DFT results

When Li2MnN2 in Ibam is calculated with r2SCAN, the cell volume (Z = 4) is 200.4 Å³.

When AlGaN2 in P3m1 is calculated with SCAN, the volume of the conventional unit cell (4 atoms) is 44.23 Å³ and the volume per atom is 11.06 Å³.

When SrMnAs in P4/nmm is calculated with HSE06+D3(BJ) (remark: not the ground state; doubtful: it relaxed to a cell whose proportions differ from the given one's by over 8%), the unit cell volume (6 atoms) is 136.4 Å³.

When In2AlP2As in P3m1 is calculated with GFN1-xTB (tight binding), the unit cell volume is 297.1 Å³, the number of formula units Z is 2 and the volume per atom is 24.76 Å³.

We ran PET-MAD-S 1.6 (machine-learned potential) on NbW2 in P-3m1 and found that its cell volume V (Z = 1) is 49.86 Å³.

We ran r2SCAN on Ca3LaGaSb4 in Immm and found that its volume of the conventional unit cell (36 atoms) is 1133 Å³.

We ran r2SCAN on Ag2CdSiS4 in Pc and found that its unit cell volume is 356.8 Å³ and its number of formula units Z is 2.

When AgSbH6 in I4/mmm is calculated with PBEsol, the cell volume V is 204.2 Å³ and the number of formula units Z is 2.